DFT results

[r2SCAN+U+rVV10] (NH4)2TiF5 in Pnma, #62: electrons per atom (filled shells, N 2p) = 4.2, band centre from the valence band top (filled shells, N 2p) = -9.87 eV, electrons per atom (filled shells, H 1s) = 0.4, band centre from the valence band top (filled shells, H 1s) = -9.90 eV, electrons per atom (filled shells, Ti 3d) = 2.0, band centre from the valence band top (filled shells, Ti 3d) = -3.62 eV
[r2SCAN+rVV10] BeGeSb2 in I-42d, #122, evaluated at temperature T = 600 K: lattice thermal conductivity = 16 W/(m K), isotopically pure lattice thermal conductivity = 16 W/(m K), lattice thermal conductivity in 100 nm grains = 6.3 W/(m K), lattice thermal diffusivity = 10 mm²/s, isochoric heat capacity = 1.60 MJ/(m³ K), heat capacity weighted anharmonic linewidth percent of frequency = 1.1
[r2SCAN+rVV10] melt-quenched amorphous Si-C-N (13 at.% C and 13 at.% N, balance Si, mass density 2.398 g cm⁻³) (remark: a learned potential made the glass; this method failed its lab check; its conductivities tend to be low): Allen-Feldman thermal conductivity at 300 K = 0.784 W/(m K), thermal diffusivity at 300 K = 0.441 mm²/s
[r²SCAN] Y2AgC in P21/m, #11: volume = 21.2 Å³/atom
[v2-sregTM] YSiTe3 in P-31m, sheet, 3 layers: surface ionization energy = 5.83 eV
[r2SCAN+rVV10 with HSE06 band edges] C-type Lu2O3 (110)/tetragonal AlInAs2 (112) [zincblende (110)] heterointerface: valence offset (film less substrate) = -2.24 eV, conduction offset (film less substrate) = 2.07 eV
[r2SCAN+rVV10] USeI in Pmmn, #59: distance to the next valence band of its spin = 0.00 eV
[HSE] CrNbSe5 in P21/m, #11: calculated band gap = 0.00 eV